Computed values

r2SCAN+D4 run on Ga2Ag3Sr (110) surface (No. 12), 8.2 Å film finished: work function = 3.3 eV
r2SCAN+rVV10 run on PuSe2Cl4 (No. 2) finished: magnetic moment = 0.6 μB per atom
r2SCAN+rVV10 run on Ba3UVS6 (R-3c), at 600 K finished: lattice thermal conductivity = 1.0 W/(m K), isotopically pure lattice thermal conductivity = 1.0 W/(m K), lattice thermal conductivity in 100 nm grains = 0.82 W/(m K), lattice thermal diffusivity = 0.64 mm²/s, isochoric heat capacity = 1.59 MJ/(m³ K), heat capacity weighted anharmonic linewidth percent of frequency = 4.9
HISS run on Ir4Nb (No. 87) finished: lowest optical phonon at the zone centre (negative if imaginary) = 107.3 cm⁻¹
r2SCAN meta-GGA run on Mg6Ni16Si7 (Fm-3m) finished: calculated band gap = 0.0 eV
r2SCAN + spin-orbit coupling run on Al5C3N (No. 194) finished: undoped Seebeck coefficient (a, 900 K) = -709 μV/K
r2SCAN+rVV10 run on Pb2TbUS6 (R3) finished: volume = 27 Å³ per atom
an independent-particle absorption spectrum (r2SCAN, shifted to HSE06's gap) run on pyrite-type zinc diselenide (No. 205), gap: HSE06, wavelength: 589, thickness: 500 finished: calculated height of the onset of absorption above the band gap = 0.47 eV, refractive index at 589 nm = 3.63, birefringence at 589 nm = 0.000
r2SCAN with HSE06 band edges run on TbBi2O4Br (P4/mmm), F on O's site, in the growth that favours it most finished: formation energy with Fermi level at valence band top (charge +1) = -1.72 eV
r2SCAN meta-GGA run on Ni2YSi2 (No. 139) finished: calculated band gap = 0.0 eV
r2SCAN+rVV10 run on K2TeBr2Cl4 (P21/c) finished: density = 3.12 g/cm³, energy above competing phases = 3 meV/atom, cohesive energy = 2.78 eV/atom
r2SCAN meta-GGA run on RuFeVSi (No. 216) finished: unscreened plasma energy of free electrons = 2.75 eV, lowest plasmon = 21.06 eV, sunlight absorbed by an opaque piece = 44 %, daylight through a 10 nm film = 15 %, mean interband ε2 from 800 to 2500 nm = 31
r2SCAN+rVV10 run on WN(0001)/Pt(111) junction finished: work of separation = 5.61 J/m², shortest distance across = 2.69 Å, contact potential = -0.721 eV
r2SCAN+rVV10 run on Cs3Sm2AcSe6 (C2/m) finished: electron density of states mass = 1.1 m_e, effective density of conduction states at 300 K = 3.1e+19 per cm³, distance to the next conduction band = 0.36 eV, hole mass = 0.95 m_e, hole density of states mass = 1.7 m_e, effective density of valence states at 300 K = 5.8e+19 per cm³
r2SCAN meta-GGA run on AlGa3Ag (No. 186) finished: resistivity times mean free path along worst axis = 8.46 ×10⁻¹⁶ Ω m²
r2SCAN meta-GGA run on PuRbO3 (No. 221) finished: energy above hull = 41 meV/atom, cohesive energy = 5.26 eV/atom, density = 7.95 g/cm³